Simulation summary

HfCrTe (space group P4/nmm)
functional: r2SCAN+rVV10
net moment: 0.00 μB/formula unit

Ba2Mg3H10 (space group C2/m)
functional: r2SCAN+rVV10
net magnetic moment: 0.00 μB per formula unit

Fe$_{2}$LuLaO$_{6}$ (space group R32)
functional: HSE03
remark: another spin order may be lower
magnetic moment: 10.0 μB/formula unit

Cu$_{3}$AgRh$_{2}$ (space group P4/mmm)
functional: SOGGA11
remark: another spin order may be lower
net moment per formula unit: 0.80 μB

TaCu$_{2}$O$_{4}$ (space group P$\bar{1}$)
functional: r2SCAN+U+rVV10
net magnetic moment: 0.00 μB/formula unit

Sn$_{2}$Mn$_{3}$Ta$_{3}$ (space group P$\bar{6}$m2)
functional: AM05
remark: another spin order may be lower
total magnetization per formula unit: 5.00 μB

Mo$_{3}$WSe$_{4}$I$_{4}$ (space group R3m)
functional: optB86b-vdW
magnetic moment: 0.00 μB per formula unit

NpCoTlS$_{3}$ (space group Cmcm)
functional: DFT-r2SCAN
magnetic moment: 0.00 μB/formula unit

Cs$_{2}$SiO$_{2}$S (space group C2/m)
functional: r2SCAN+rVV10
magnetic moment per formula unit: 0.00 μB

NiPb$_{2}$O$_{3}$F (space group P4/nmm)
functional: DFT-PBEsol
magnetic moment per formula unit: 0.14 μB

TaLa$_{2}$SrS$_{6}$Cl (space group P2$_{1}$)
functional: DFT-r2SCAN
total spin moment per formula unit: 0.00 μB

MnFeCo6 (space group Amm2)
functional: DFT-r2SCAN
magnetic moment per formula unit: 17.81 μB

TiLiNaO$_{3}$ (space group C2/m)
functional: DFT-r2SCAN
magnetic moment per formula unit: 0.00 μB

Ir$_{2}$Zr$_{2}$Ca (space group I4/mmm)
functional: DFT-r2SCAN
magnetic moment per formula unit: 0.00 μB

RuSi$_{4}$P$_{4}$ (space group P1)
functional: DFT-r2SCAN
total spin moment: 0.00 μB/formula unit

Ti$_{2}$InCsO$_{6}$ (space group P$\bar{1}$)
functional: r2SCAN+rVV10
magnetic moment: 0.00 μB per formula unit

beryllium carbonate (space group P4$_{1}$22)
functional: PBE0
total spin moment per formula unit: 0.00 μB

AgMg2WO6 (space group P21/c)
functional: DFT-r2SCAN
net magnetic moment: 0.00 μB per formula unit

SnMn$_{6}$GeC$_{2}$ (space group P4/mmm)
functional: DFT (LDA)
remark: another spin order may be lower
magnetic moment: 6.03 μB per formula unit

Pb3Sn (space group Pm-3m)
functional: r2SCAN+rVV10
total magnetization per formula unit: 0.00 μB

CrNbC$_{2}$ (space group R$\bar{3}$m)
functional: DFT-PBEsol
total spin moment per formula unit: 0.00 μB

In$_{4}$MnMgSe$_{5}$S$_{3}$ (space group P1)
functional: DFT-r2SCAN
remark: another spin order may be lower
total magnetic moment: 4.98 μB per formula unit

Ca3CrZr4(AsO4)8 (space group I-42m)
functional: B3LYP
remark: the magnetic order is undecided
magnetic moment: 4.00 μB per formula unit

InY$_{3}$N$_{4}$ (space group R$\bar{3}$m)
functional: DFT-r2SCAN
total magnetic moment per formula unit: 0.00 μB

Mn$_{2}$As$_{2}$Se$_{5}$S$_{3}$ (space group P1)
functional: rev-vdW-DF2
remark: another spin order may be lower
total magnetic moment: 4.41 μB/formula unit

Pd$_{2}$MgCaSr (space group Pnma)
functional: DFT-r2SCAN
magnetic moment: 0.00 μB per formula unit

Ga$_{2}$Mn$_{5}$B$_{2}$ (space group Cmce)
functional: DFT-r2SCAN
net moment: 0.00 μB/formula unit

magnesium dimolybdate (space group P2$_{1}$/c)
functional: SCAN
total spin moment per formula unit: 0.00 μB

ErAgTe2 (space group P-421m)
functional: PBEsol+D3(BJ)+U+SOC
remark: other calculations of this phase find no net moment
net magnetic moment: 2.86 μB/formula unit

CrV3O6 (space group R3)
functional: revPBE
remark: other calculations of this phase find no net moment
magnetic moment: 1.23 μB/formula unit

BaCuCO$_{3}$F$_{2}$ (space group P6$_{3}$/m)
functional: r2SCAN+U
net moment per formula unit: 1.00 μB

TiV$_{3}$S$_{4}$Se$_{4}$ (space group P$\bar{6}$m2)
functional: DFT-PBE
remark: another spin order may be lower
net magnetic moment: 2.50 μB per formula unit